{"compound": "CuSbSe", "space_group": "P2₁3", "method": "r²SCAN", "electronic density of states near the Fermi level (within about 0.4 eV) [states/eV per atom]": 0.479}
{"compound": "LaRuPdSi₂", "space_group": "I4̄m2", "method": "r2SCAN+rVV10+SOC", "electronic density of states near the Fermi level (within about 0.4 eV) [states/eV per atom]": 0.521}
{"compound": "WNiP", "space_group": "P-62m", "method": "BEEF-vdW", "electronic density of states near the Fermi level (within about 0.4 eV) [states/eV per atom]": 0.613}
{"compound": "Ir7Zn", "space_group": "Fm-3m", "method": "r2SCAN-L", "remark": "doubtful", "electronic density of states near the Fermi level (within about 0.4 eV) [states/eV per atom]": 0.814}
{"compound": "HfRhZn₂", "space_group": "Cmm2", "method": "HSE12", "electronic density of states near the Fermi level (within about 0.4 eV) [states/eV per atom]": 0.359}
{"compound": "Sr₄Ca₄Mg₃Ag", "space_group": "P1", "system": "at a pressure of 4 GPa", "method": "SCAN+rVV10", "remark": "doubtful: the cells may differ in a second way, such as a distortion that only some of them made, so their differences needn't come from the stated change", "electronic density of states near the Fermi level (within about 0.4 eV) [states/eV per atom]": 0.870}
{"compound": "V5Mo3", "space_group": "P4/mmm", "system": "Nb substituting for Mo (site 2 of 2), 1 in 12", "method": "r2SCAN+D3(BJ)", "electronic density of states near the Fermi level (within about 0.4 eV) [states/eV per atom]": 1.103}
{"compound": "Sc4FeCo3", "space_group": "I4/mmm", "system": "Rh substituting for Co (site 1 of 2), 1 in 12", "method": "r2SCAN+rVV10", "electronic density of states near the Fermi level (within about 0.4 eV) [states/eV per atom]": 0.523}
{"compound": "CaRh₂Si₂", "space_group": "I4/mmm", "system": "silicon-site gallium (GaSi), substituted fraction x = 1/10", "method": "r²SCAN", "electronic density of states near the Fermi level (within about 0.4 eV) [states/eV per atom]": 0.326}
{"compound": "Pd₂AgCu₃", "space_group": "I4/mmm", "method": "r²SCAN", "electronic density of states near the Fermi level (within about 0.4 eV) [states/eV per atom]": 0.266, "Hill-averaged shear modulus G_H [GPa]": 42.63, "isotropic Young's modulus in the Voigt–Reuss–Hill (VRH) scheme [GPa]": 117.3, "c11 [GPa]": 258.3, "c12 [GPa]": 64.65, "c13 [GPa]": 147.4}
{"compound": "HfZr2Ni4Ge4", "space_group": "Immm", "system": "+1% uniaxial strain along [100], other dimensions held", "method": "GGA-PBEsol", "electronic density of states near the Fermi level (within about 0.4 eV) [states/eV per atom]": 0.438, "E_strain [meV per atom]": 1.335, "uniaxial stress σ (positive in tension) [GPa]": 2.869}
{"compound": "WMoRu₃Co₃", "space_group": "P6̄m2", "system": "ruthenium-site nickel (NiRu), substituted fraction x = 1/9", "method": "HSE06", "electronic density of states near the Fermi level (within about 0.4 eV) [states/eV per atom]": 0.412}
{"compound": "PtGe₃Se₄Te₄", "space_group": "Cm", "method": "LDA", "electronic density of states near the Fermi level (within about 0.4 eV) [states/eV per atom]": 0.547}
{"compound": "Zr₃TiN₄", "space_group": "Cmmm", "system": "neutral vacancy on the titanium sublattice (VTi), calculated in a cell of 32 atoms", "method": "LDA", "electronic density of states near the Fermi level (within about 0.4 eV) [states/eV per atom]": 0.317}
{"compound": "Ni₁₂In₂AlGa", "space_group": "I4/mmm", "method": "GGA-PBEsol", "electronic density of states near the Fermi level (within about 0.4 eV) [states/eV per atom]": 1.050, "spin polarisation in the vicinity of the Fermi level [%]": -25.62, "largest single-site spin moment (m_max) [Bohr magnetons]": 0.322}
{"compound": "Cs₂TlMnCl₆", "space_group": "Fm3̄m", "system": "neutral thallium antisite on the cesium site (TlCs), calculated in a cell of 40 atoms", "method": "r²SCAN", "electronic density of states near the Fermi level (within about 0.4 eV) [states/eV per atom]": 0.165, "spin polarisation in the vicinity of the Fermi level [%]": 95.81, "total magnetization of the cell [Bohr magnetons]": 16, "largest single-site spin moment (m_max) [Bohr magnetons]": 4.049}